IrCaBa3O6 (R-3c) by DFT (r2SCAN) → energy of formation -2.51 eV per atom
AgK2Cs3Sb2 (R-3m) by DFT (r2SCAN) → lowest optical phonon at the zone centre (negative if imaginary) 34.62 cm⁻¹
Ga7Mg (Fm-3m) by DFT (r2SCAN) → shear modulus 10.5 GPa, Young's modulus 29.6 GPa, Poisson ratio 0.41, density 5.95 g/cm³, hydrostatic bulk modulus 56.7 GPa, universal anisotropy index 0.00
Rb2Ag2PaSe4 (C2/m) by r2SCAN+rVV10 shifted to the HSE06 gap → theoretical onset above band gap 0.95 eV, onset of direct absorption at 10 per μm 3.76 eV, direct absorption at 589 nm 0.57 per μm, efficiency of an ideal solar cell 0.5 μm thick by direct absorption 10.0 %
Y6Ir5 (Immm), (001) surface by DFT (r2SCAN) → surface energy 1.26 J/m²
In2TlRbI3Cl (Pm) by PET-MAD-S 1.6 (machine-learned potential) (remark: doubtful: the cell and its end members may not have kept one structure) → energy of mixing from RbTlIn2I4 and RbTlIn2Cl4 in the P2/m structure 12.72 meV/atom
Sc8CAs3Se4 (R-3m) by DFT (r2SCAN) → mean Bader charge (Sc) 1.67 e, mean Bader charge (C) -2.29 e, mean Bader charge (As) -1.79 e, mean Bader charge (Se) -1.42 e
Cd0.233Sr0.767CN2 (R-3m), random alloy by hybrid DFT (HSE06) → theoretical band gap 4.17 eV
ordered Hf0.5Ti0.5SiO4 (I-4m2), T/K = 300 by DFT (r2SCAN) → median free path (heat carriers) 33 nm, median speed (heat carriers) 3.7 km/s, median lifetime (heat carriers) 7.7 ps
FeSr2F6 (P21/c) by r2SCAN+U → elastic constant (C11) 43.4 GPa, elastic constant (C12) 40.2 GPa, elastic constant (C13) 26.7 GPa, elastic constant (C22) 98.0 GPa, elastic constant (C23) 47.9 GPa, elastic constant (C33) 80.6 GPa
UNaK2Se4 (P2/m) by r2SCAN+rVV10 → hole mass (normal to the ab plane) 2.2 m_e, hole mass (along b) 2.2 m_e, hole mass (along a) 5.3 m_e
Sc2B3N5 (P21/c) by DFT (r2SCAN) → volume 9.8 Å³ per atom
YBa2O3F (P4/nmm), electron carriers by HSE06 + spin-orbit coupling → Seebeck coefficient at 600 K (doping 1e+18 per cm³) -547 μV/K, Seebeck coefficient at 600 K (doping 1e+19 per cm³) -350 μV/K, Seebeck coefficient at 600 K (doping 1e+20 per cm³) -159 μV/K, Seebeck coefficient at 600 K (doping 1e+21 per cm³) -42 μV/K
C8H16CaO9P2 (C2/c) by r2SCAN+rVV10 → mean electron mass 2.00 electron masses
PtCuSbS3 (P212121) by r2SCAN + spin-orbit coupling → r2SCAN gap with the coupling 0.69 eV
Ni1.5Mg0.5V2O7 (P21/c), chemically disordered alloy by hybrid DFT (HSE06) → theoretical band gap 3.95 eV
ordered Ga0.6Al0.4P0.8Sb0.2 (R3m) by TASK → onset of strong absorption (10 per μm) 3.090 eV, reflectance at 589 nm 26.28 %, refractive index at 589 nm 3.103, extinction coefficient at 589 nm 0.020, refractive index at 193 nm 1.984, extinction coefficient at 193 nm 2.855
AgPdZn3 (C2/c) by hybrid DFT (HSE06) → volume 15.1 Å³ per atom
MgBaAsH (P3m1) by DFT (r2SCAN) → electron density of states mass 1.6 m_e, effective density of conduction states at 300 K 5e+19 per cm³, distance to the next conduction band 1.23 eV, hole mass 0.72 m_e, hole density of states mass 0.71 m_e, effective density of valence states at 300 K 1.5e+19 per cm³
PtNb2 (I4/mcm) by hybrid DFT (HSE06) → density of states within about 0.2 eV of the Fermi level 0.643 states/eV per atom, shear modulus (Hill average) 105.1 GPa, Young's modulus (Hill average) 274.1 GPa, elastic constant C11 366.6 GPa, elastic constant C12 187.9 GPa, elastic constant C13 130.9 GPa
LiCd2InSe4 (I-42m) by N12 → hole mass (harmonic mean over directions) 0.337 m_e, shear modulus (Hill average) 15.55 GPa, Young's modulus (Hill average) 41.25 GPa, elastic constant C11 50.98 GPa, elastic constant C12 32.15 GPa, elastic constant C13 34.00 GPa
AlRh2Cu (Fm-3m) by DFT (r2SCAN) → energy of formation -0.57 eV per atom
ScAgIn (P63/mmc) by DFT (r2SCAN) → field gradient Vzz (In) 18.1 ×10²¹ V/m², field gradient's asymmetry (In) 0.00, quadrupole coupling size (In) 339 MHz, highest NQR line (In) 56.5 MHz
Sc2CF2 (R-3m), at 600 K by r2SCAN+rVV10 → cubic forces at classical thermal displacements percent of harmonic 21, four phonon percent of heat carrying phonons scattering 10, tunnelling percent of conductivity 4
FeIr (I41/amd) by DFT (r2SCAN) → plasma frequency 3.93 eV, rms Fermi velocity 3.38 ×10⁵ m/s, resistivity times mean free path 12.1 ×10⁻¹⁶ Ω m², lowest plasma frequency 3.69 eV, highest plasma frequency 4.35 eV, resistivity times mean free path along best axis 11.4 ×10⁻¹⁶ Ω m²
Zr3SiO8 (I-42m), O monovacancy, Wyckoff position 8i (0.2, 0.2, 0.42) by hybrid DFT (HSE06) → transition level above valence band (+2/0) 4.06 eV, transition level below conduction band (+2/0) 1.59 eV, transition level above valence band (0/-1) 5.13 eV, transition level below conduction band (0/-1) 0.52 eV
MnTi3Sn2P6O24 (R3) by r2SCAN+U → mean Bader basin volume (Mn) 10.2 Å³, mean Bader basin volume (Ti) 6.8 Å³, mean Bader basin volume (Sn) 24.2 Å³, mean Bader basin volume (P) 2.8 Å³, mean Bader basin volume (O) 15.7 Å³
Ga2MgSiO6 (R3) by DFT (PBEsol) → lowest optical phonon at the zone centre (negative if imaginary) 183.3 cm⁻¹, mean electronic relative permittivity 3.844, long-wavelength refractive index (mean over directions) 1.961, birefringence (extraordinary less ordinary index) -0.027
TiCoSi (Pnma), +2% uniaxial strain along [100], other dimensions held by WC → density of states within about 0.4 eV of the Fermi level 0.762 states/eV per atom
Ni2Zr2Hf3(11-2) slab (C2/m), NSP calculation by DFT (r2SCAN) → surface energy 1.90 J/m²
Na5InO4 (Pmmn) by DFT (r2SCAN) → field gradient Vzz (In) 4.52 ×10²¹ V/m², field gradient's asymmetry (In) 0.59, quadrupole coupling size (In) 84.3 MHz, highest NQR line (In) 13.6 MHz
Sc4GeCSb (Cmcm) by DFT (r2SCAN) → field gradient Vzz (Ge) -4.27 ×10²¹ V/m², field gradient's asymmetry (Ge) 0.03, quadrupole coupling size (Ge) 20.2 MHz, highest NQR line (Ge) 3.37 MHz, field gradient Vzz (C) 0.69 ×10²¹ V/m², field gradient's asymmetry (C) 0.00